DFT results

At the PET-MAD-S 1.6 (machine-learned potential) level, Sc2AlGaN4 (Cm) shows a cell volume (16 atoms) of 162.2 Å³.
According to DFT-PBEsol, Ta5Zr (Cmmm) has a unit cell volume (Z = 2) of 219.5 Å³.